DFT results

Cl4 Te1 (space group C2/c, No. 15) / revTPSS (remark: it relaxed far from the starting structure) / formation energy per atom: -0.64 eV/atom; vs experiment: formation enthalpy = -323 kJ/mol (298 K)